Computed values

Y₄IrSe₂S [No. 74] by r²SCAN → L* value 58, a* (CIELAB colour) -7, b* -12, metric chroma C*ab 14
Ag2Zn2Ga [C2/c] by r²SCAN → L* value 86, a* (CIELAB colour) 1, b* -3, metric chroma C*ab 3
Hf₃Cu₄Ga₄ [No. 71] by r²SCAN → L* value 76, a* (CIELAB colour) -1, b* 3, metric chroma C*ab 3
Y₃IrC₄ [No. 71] by r²SCAN → L* value 68, a* (CIELAB colour) -1, b* -3, metric chroma C*ab 3
YRhSi [No. 14] by r²SCAN → L* value 74, a* (CIELAB colour) 1, b* -1, metric chroma C*ab 2
SrCu₄Si₂ [No. 140] by r²SCAN → L* value 69, a* (CIELAB colour) 2, b* -4, metric chroma C*ab 5
Pd₄AuTe [No. 65] by r²SCAN → L* value 83, a* (CIELAB colour) -2, b* 5, metric chroma C*ab 6
CrIrPt₂ [No. 123] by r²SCAN → L* value 82, a* (CIELAB colour) 3, b* -4, metric chroma C*ab 5
Sr2MgZnBi4 [I-4m2] by r2SCAN+rVV10 → L* value 67, a* (CIELAB colour) -2, b* -13, metric chroma C*ab 13
TiFeCoGe [No. 216] by r²SCAN → L* value 75, a* (CIELAB colour) 0.00, b* -3, metric chroma C*ab 3
LiPd₂Sn₂ [No. 164] by r²SCAN → L* value 78, a* (CIELAB colour) 0.00, b* -5, metric chroma C*ab 5
ScTaNb₂C₄ [No. 10] by r²SCAN → L* value 66, a* (CIELAB colour) -1, b* -7, metric chroma C*ab 7